La2Pt8As (lanthanum platinum arsenide) (space group Amm2, orthorhombic) was studied in r²SCAN, where its volume of the conventional unit cell equals 418.9 Å³, its number of atoms in the cell equals 22 and its volume per atom equals 19.04 Å³. Within optB86b-vdW, scheelite-type CaMoO4 (space group I41/a, tetragonal) is found to have a unit-cell volume of 310.8 Å³ and a number of atoms in the cell of 24. ThGe (space group Fm-3m) was studied in GGA-PBE, where its unit cell volume equals 225.2 Å³, its number of atoms in the cell equals 8 and its volume per atom equals 28.15 Å³. Co4MnO8 (cobalt manganese oxide) (space group P21/c, monoclinic) was studied in r²SCAN, where its volume of the conventional unit cell (26 atoms) equals 222.6 Å³ and its volume per atom equals 8.560 Å³. Within GGA-PBEsol, CaRuCuSi2 (space group I-4m2) is found to have a unit cell volume of 160.1 Å³ and a number of formula units Z of 2. Li2O (space group Fm-3m) was studied in rigid-ion Morse (force field), where its volume of the unit cell equals 98.82 Å³ and its number of formula units Z equals 4. Within r²SCAN, intermetallic CdIn (space group I41md, tetragonal) is found to have a unit-cell volume of 197.8 Å³ and a number of formula units Z of 4. intermetallic RhPd3 (space group I4/mmm, tetragonal) was studied in r²SCAN, where its unit cell volume (8 atoms) equals 118.3 Å³.